First-principles data

crystal	symmetry	system	measured	theory	result
VCrNiGa	F-43m	-	-	DFT (r2SCAN)	density 7.54 g/cm³; cohesive energy 4.06 eV/atom; states at Fermi level 0.32 per eV per atom
Lu2NpSc2Pt5	Cmcm	-	-	DFT (r2SCAN)	density 13.52 g/cm³; energy above competing phases 22 meV/atom; cohesive energy 6.22 eV/atom; states at Fermi level 0.62 per eV per atom
L21 Co2TiAl	-	-	-	DFT (r2SCAN)	density 6.49 g/cm³; cohesive energy 5.04 eV/atom; states at Fermi level 0.25 per eV per atom
Cs2MnTe3O12	R-3m	-	-	DFT (r2SCAN)	density 5.81 g/cm³; energy above competing phases -68 meV/atom; cohesive energy 4.00 eV/atom
Li2Mn2Hg13O3	P-1	-	-	DFT (r2SCAN)	density 11.34 g/cm³; cohesive energy 1.87 eV/atom; states at Fermi level 0.25 per eV per atom
Dy4MgBi5	P-3m1	-	-	DFT (r2SCAN)	density 9.27 g/cm³; energy above competing phases 46 meV/atom; states at Fermi level 0.27 per eV per atom
ScBe2C2	P-3m1	-	-	DFT (r2SCAN)	density 3.16 g/cm³; states at Fermi level 0.319 per eV per atom
FeF3 (iron(III) fluoride)	Amm2	-	FeF3 (hexagonal): density = 3.52 g/cm³	r²SCAN+U	density 3.28 g/cm³; energy above competing phases 50 meV/atom
Rb3Cu3Sb2	R-3m	nonmagnetic calculation	-	hybrid DFT (HSE06)	density 4.44 g/cm³
La2Pt2InSnGe2	Immm	-	-	DFT (r2SCAN)	density 9.47 g/cm³; energy above competing phases 16 meV/atom; cohesive energy 5.03 eV/atom; states at Fermi level 0.38 per eV per atom
BaSrRh4Ge4	P4/mmm	nonmagnetic calculation	-	DFT (r2SCAN)	density 7.60 g/cm³; cohesive energy 4.95 eV/atom; states at Fermi level 0.25 per eV per atom
cubic perovskite CsCdF3	Pm-3m	-	density = 5.639 g/cm³ (perovskite (cubic), 298 K, X-ray)	DFT (r2SCAN)	density 5.60 g/cm³; energy above competing phases -33 meV/atom; cohesive energy 3.61 eV/atom
ReBe2	Fd-3m	-	ReBe2 (P63/mmc): density = 11.632 g/cm³ (X-ray density)	DFT (PBE)	density 11.48 g/cm³; cohesive energy 5.46 eV/atom; states at Fermi level 0.35 per eV per atom
Sb2AsS2	C2/m	-	density = 5.21 g/cm³ (paakkonenite)	r²SCAN+D4	density 5.15 g/cm³; energy above competing phases -8 meV/atom
Pb(OH)Br	Pnma	-	density = 6.721 g/cm³ (rhombic (laurionite-type, bromolaurionite), single crystal, 292 K, printed as specific gravity)	r²SCAN+rVV10	density 6.75 g/cm³; energy above competing phases -42 meV/atom; cohesive energy 3.64 eV/atom
CaZn	Pm-3m	-	CaZn (CrB type, Cmcm): density = 3.23 g/cm³ (X-ray density, X-ray diffraction)	DFT (r2SCAN)	density 3.59 g/cm³; energy above competing phases 22 meV/atom; cohesive energy 2.01 eV/atom; states at Fermi level 0.60 per eV per atom
PbCdF6	R-3	-	-	DFT (r2SCAN)	density 5.77 g/cm³; energy above competing phases -21 meV/atom; cohesive energy 3.39 eV/atom
SeBr2Cl2	I-42m	-	-	r²SCAN+rVV10	density 3.48 g/cm³; energy above competing phases 9 meV/atom; cohesive energy 1.99 eV/atom
NaCa2SbH2	Cmcm	-	-	DFT (r2SCAN)	density 2.93 g/cm³; cohesive energy 2.84 eV/atom
Ni6MnO7	R-3m	-	-	r²SCAN+U	density 6.56 g/cm³; energy above competing phases 9 meV/atom
YbCuAs	P6_3/mmc	-	-	DFT (r2SCAN)	density 9.06 g/cm³; energy above competing phases -17 meV/atom; cohesive energy 3.89 eV/atom; states at Fermi level 0.29 per eV per atom
RhZn2	Cmcm	-	-	DFT (PBEsol)	density 9.75 g/cm³; states at Fermi level 0.22 per eV per atom
LiCuMnSe2	Fdd2	-	-	DFT (r2SCAN)	density 4.62 g/cm³; energy above competing phases 40 meV/atom; cohesive energy 3.56 eV/atom
KMnIn2Cl5	P4/mmm	-	-	r²SCAN+rVV10	density 3.22 g/cm³; energy above competing phases 71 meV/atom; cohesive energy 3.27 eV/atom
La2Co2O5	I-42m	-	-	DFT (r2SCAN)	density 6.35 g/cm³; energy above competing phases 148 meV/atom; cohesive energy 5.93 eV/atom
Zr2IrCu	Fm-3m	-	-	DFT (r2SCAN)	density 10.32 g/cm³; cohesive energy 6.15 eV/atom; states at Fermi level 0.78 per eV per atom
CeTh3O8	Cmmm	-	-	DFT (r2SCAN)	density 9.30 g/cm³; energy above competing phases 6 meV/atom; cohesive energy 7.78 eV/atom
Lu2NbMoC4	R-3m	-	-	DFT (r2SCAN)	density 10.00 g/cm³; energy above competing phases 46 meV/atom; cohesive energy 6.91 eV/atom; states at Fermi level 0.35 per eV per atom
Sr4Cu3GaO8	I4/mmm	-	-	DFT (r2SCAN)	density 5.52 g/cm³; energy above competing phases 73 meV/atom; cohesive energy 4.84 eV/atom
BaAg2SnSe4	I222	-	density = 5.88 g/cm³ (orthorhombic, calculated from X-ray cell)	r²SCAN+rVV10	density 5.89 g/cm³; energy above competing phases -24 meV/atom; cohesive energy 3.72 eV/atom
CaZnIn	P6_3/mmc	-	-	DFT (r2SCAN)	density 5.12 g/cm³; cohesive energy 2.43 eV/atom; states at Fermi level 0.339 per eV per atom
LiNbVF6	P4_2nm	-	-	DFT (r2SCAN)	density 4.00 g/cm³; cohesive energy 5.03 eV/atom